crystal  space group  functional  valence spin splitting [meV]  valence spin splitting coefficient α [eV Å]  conduction spin splitting [meV]  conduction spin splitting coefficient α [eV Å]
CH5NaO6P2  P21/c  r²SCAN + spin-orbit coupling  0.00  0.00  0.00  0.00